Task: estimate the r2SCAN meta-GGA result for Pd [Fm-3m].
Answer: heat capacity Cv at 50 K 8.5 J/(mol K), heat capacity Cv at 100 K 17.8 J/(mol K), heat capacity Cv at 200 K 22.8 J/(mol K), heat capacity Cv at 298 K 23.9 J/(mol K), heat capacity Cv at 600 K 24.7 J/(mol K) and heat capacity Cv at 1000 K 24.9 J/(mol K)
Measurements on Pd (Fm-3m) find a heat capacity of 25.8 J/(mol K) (273 to 373 K, mean, 99.5% commercial purity).

Task: estimate the PBEsol+DMFT result for Cu4PtRh3 [P2/m] (at 12 GPa).
Answer: Sommerfeld coefficient γ 17.072 mJ/(mol K²)

Task: estimate the r2SCAN meta-GGA result for Ga3Ni12Ti [P4/mmm].
Answer: energy above the convex hull 0.0 meV atom⁻¹, cohesive energy 4.65 eV per atom, N(EF) 0.60 per eV per atom, bare Sommerfeld coefficient 22.6 mJ/(mol K²) and calculated density 8.95 g/cm^3

Q: What does r2SCAN meta-GGA give for Al2GeO [I-42d]?
A: The energy above the convex hull is 376 meV atom⁻¹, the cohesive energy is 4.48 eV per atom, the N(EF) is 0.05 per eV per atom, the bare Sommerfeld coefficient is 0.52 mJ/(mol K²) and the calculated density is 3.76 g/cm^3.

Task: estimate the r2SCAN meta-GGA result for Al2SiS [I-42d].
Answer: vibrational entropy at 50 K 5.2 J/(mol K), vibrational entropy at 100 K 22.4 J/(mol K), vibrational entropy at 200 K 60.8 J/(mol K), vibrational entropy at 298 K 92.0 J/(mol K), vibrational entropy at 600 K 155.6 J/(mol K) and vibrational entropy at 1000 K 205.2 J/(mol K)

Task: estimate the r2SCAN meta-GGA result for AlCu2Y [Fm-3m].
Answer: energy above the convex hull 53 meV atom⁻¹, cohesive energy 4.23 eV per atom, N(EF) 0.34 per eV per atom, bare Sommerfeld coefficient 3.24 mJ/(mol K²) and calculated density 6.09 g/cm^3

Task: estimate the r²SCAN+U result for MnAg2Cl6 [P21/c].
Answer: energy above the convex hull 18 meV atom⁻¹, N(EF) 0.36 per eV per atom, bare Sommerfeld coefficient 7.56 mJ/(mol K²) and calculated density 3.67 g/cm^3

Task: estimate the r²SCAN+rVV10 result for amorphous 84.4SiO2·15.6La2O3 (remark: a learned potential made the glass).
Answer: phonon entropy Sph (T = 300 K) 2.07 k_B per atom and zero-point vibrational energy (ZPVE) 91.4 meV atom⁻¹

Task: estimate the r2SCAN meta-GGA result for IrRh2Ni5 [I4/mmm].
Answer: energy above the convex hull 44 meV atom⁻¹, cohesive energy 5.12 eV per atom, N(EF) 1.21 per eV per atom, bare Sommerfeld coefficient 22.80 mJ/(mol K²), calculated density 11.89 g/cm^3 and formation energy with SOC 0.026 eV per atom

Q: What does r2SCAN meta-GGA give for FeErB4 [Pbam]?
A: The energy above the convex hull is 0.0 meV atom⁻¹, the N(EF) is 0.19 per eV per atom, the bare Sommerfeld coefficient is 2.70 mJ/(mol K²), the calculated density is 7.88 g/cm^3 and the net moment of the non-4f electrons is 0.00 μB per formula unit.

Q: What does r2SCAN meta-GGA give for Pd2Ca3 [R-3]?
A: The energy above the convex hull is 0.0 meV atom⁻¹, the cohesive energy is 3.51 eV per atom, the N(EF) is 0.37 per eV per atom, the bare Sommerfeld coefficient is 4.40 mJ/(mol K²) and the calculated density is 4.28 g/cm^3.

Q: What does r2SCAN meta-GGA give for TiVW2 [F-43m]?
A: The energy above the convex hull is 28 meV atom⁻¹, the cohesive energy is 6.37 eV per atom, the N(EF) is 0.75 per eV per atom, the bare Sommerfeld coefficient is 7.12 mJ/(mol K²), the calculated density is 12.52 g/cm^3 and the formation energy with SOC is -0.031 eV per atom.